DFT results

| formula | space group | system | method | average κ$_L$ at 300 K (MLIP, BTE) [W/mK] | κ$_{ph}$ at 300 K along the most thermally conductive direction, from the BTE using a machine learning potential (MLP) [W/mK] | κ$_L$ along the lowest-κ direction at 300 K (MLIP, BTE) [W/mK] | max-to-min anisotropy ratio of the phonon thermal conductivity at 300 K from BTE calculations with a machine-learned force field | isotopically pure mean κ$_L$ at 300 K (MLIP, BTE) [W/mK] | mode-averaged relative phonon linewidth ⟨Γ/ω⟩ (MLFF + BTE, 300 K) [%] |
|---|---|---|---|---|---|---|---|---|---|
| monoclinic Cd$_2$Ge$_3$TeS$_5$ | Cc, No. 9 | temperature: 300 | Boltzmann equation in PET-MAD, on a structure that the potential relaxed and DFT didn't | 0.50 | 0.62 | 0.43 | 1.46 | 0.50 | 5.02 |